r2SCAN gives CCuHf2 (P63/mmc, hexagonal) a unit cell volume (8 atoms) of 122.7 Å³.

HSE06 predicts that CdPdRhSc (F-43m, cubic) has a conventional cell volume (16 atoms) of 267.2 Å³ and a volume per atom of 16.70 Å³.

PBE predicts that InOF (indium oxyfluoride) (R-3m, rhombohedral) has a unit cell volume (hexagonal axes, Z = 6) of 219.9 Å³.

r2SCAN gives Sr2AlIn (Cm) a unit cell volume of 314.3 Å³ and a number of atoms in the cell of 8.

PBE+U gives EuRh2Zn10 (Cmcm, orthorhombic) a cell volume (52 atoms) of 852.3 Å³.

PET-OMat-S (machine-learned potential) gives Cl6CuRb2Y (Fm-3m, cubic) a cell volume V (40 atoms) of 1124 Å³.

PBEsol predicts that NiAs-type PtSb (P63/mmc) has a volume of the unit cell (Z = 2) of 82.40 Å³.

PET-MAD-S 1.6 (machine-learned potential) predicts that ZrTi2AlB (P4/mmm) has a volume of the conventional unit cell (5 atoms) of 84.00 Å³.

r2SCAN gives Ga3InN4 (P-43m, cubic) a unit cell volume of 99.12 Å³, a number of formula units Z of 1 and a volume per atom of 12.39 Å³.

PBEsol predicts that Ga2NAs (R3m) has a unit cell volume (hexagonal axes, 12 atoms) of 200.0 Å³.

r2SCAN gives Al2Ba2O8Si2Te (R-3, rhombohedral) a conventional cell volume (hexagonal axes) of 852.8 Å³ and a number of formula units Z of 3.

PET-MAD-S 1.6 (machine-learned potential) predicts that CaGaSc (P4/nmm, tetragonal) has a unit cell volume (6 atoms) of 156.7 Å³ and a volume per atom of 26.11 Å³.